Simulation summary

| Crystal | Space group | Theory | Result |
|---|---|---|---|
| CaLaSe$_{2}$ | No. 123 | PET-OMAD-S (machine-learned potential) | lowest zone-center optical phonon frequency (negative if imaginary) 69.03 cm-1 |
| full-Heusler LiRhGa$_{2}$ | - | DFT-r2SCAN | unscreened Drude plasma frequency ħω_p 7.58 eV; lowest volume plasmon energy E$_{p}$ 13.76 eV; localized surface plasmon resonance quality factor −ε$_{1}$/ε$_{2}$ at 633 nm 0.60; α$_{s}$ (opaque sample) 31 %; light transmittance τ$_{v}$ of a 10 nm layer 46 %; mean interband ε″ (800–2500 nm) 13 |